triclinic KHg<sub>2</sub>SeBr<sub>8</sub> (space group P-1) by r2SCAN+rVV10 → electron effective mass for density of states calculations 3.0 m_e, CB effective density of states at room temperature 1.3e+20 per cm³, splitting between the lowest CB and the next like-spin CB 1.60 eV, m<sub>h</sub>* 2.1 m_e, hole density-of-states effective mass 3.0 m_e, effective density of states at the valence band edge at room temperature 1.3e+20 per cm³
orthorhombic Bi<sub>4</sub>Se<sub>3</sub>S<sub>3</sub> (space group Pmc2<sub>1</sub>), evaluated at temperature T = 300 K by r2SCAN+rVV10 → lattice thermal conductivity (k<sub>L</sub>) 0.99 W/(m K), isotopically pure κ<sub>ph</sub> 0.99 W/(m K), lattice thermal conductivity of a polycrystal with 100 nm grains 0.81 W/(m K), thermal diffusivity α (lattice only) 0.66 mm²/s, volumetric heat capacity at constant volume 1.50 MJ/(m³ K), heat-capacity-weighted anharmonic linewidth-to-frequency ratio in percent 4.0
tetragonal Sr<sub>2</sub>Pb<sub>3</sub> (space group P4/mbm) by r2SCAN meta-GGA → wavelength at the reflectance minimum 440 nm, dip reflectivity R<sub>dip</sub> 45 %
rhombohedral BiIn<sub>2</sub>CrO<sub>6</sub> (space group R3) by r2SCAN+U → largest local spin moment inside an integration sphere 2.47 μB
La3In2 (space group P4/mbm) by r2SCAN meta-GGA → avg. Bader vol. (La) 31.0 Å³, avg. Bader vol. (In) 39.2 Å³
orthorhombic CsYMnTe<sub>3</sub> (space group Cmcm) by HSE06 hybrid DFT → calculated VBM–CBM gap 2.23 eV
R-3m NiBr<sub>2</sub>(0001) deposited on R-3m SrCeN<sub>2</sub>(10-14) by r2SCAN+rVV10 with HSE06 band edges → valence band lineup (film measured from the substrate) -1.77 eV, conduction band lineup (film measured from the substrate) -0.46 eV
hexagonal TaMoSe<sub>4</sub> (space group P-6m2) by r2SCAN+rVV10 → avg. Bader charge (Ta) 1.61 e, avg. Bader charge (Mo) 1.09 e, avg. Bader charge (Se) -0.68 e
orthorhombic K<sub>2</sub>Cu(CO<sub>3</sub>)<sub>2</sub> (space group Fdd2) by r2SCAN+U → Cu NQCC (absolute value) 49.6 MHz, highest nuclear quadrupole resonance frequency of copper 25.2 MHz, zz component of the C electric-field-gradient tensor in its principal axis system 2.98 ×10²¹ V/m², η<sub>Q</sub>(C) 0.34
rhombohedral Ac<sub>2</sub>GeI<sub>2</sub> (space group R-3m) by r2SCAN+rVV10 shifted to the HSE06 gap → ordinary refractive index at 589 nm 2.08, refractive index n in the crystallographic c direction at λ = 589 nm 3.00
tetragonal Sm<sub>2</sub>BeGa<sub>2</sub>O<sub>7</sub> (space group P-42<sub>1</sub>m), (110) slab by r2SCAN meta-GGA → surface energy σ 1.47 J m-2
C6H4Ag2N8 (space group Pna21) by r2SCAN+rVV10 → occupation n_4d per Ag atom 9.8, VBM-referenced center of mass of the occupied Ag 4d partial DOS -2.38 eV, occupation n_2p per C atom 2.5, VBM-referenced center of mass of the occupied C 2p partial DOS -5.80 eV, occupation n_2p per N atom 3.2, VBM-referenced center of mass of the occupied N 2p partial DOS -5.11 eV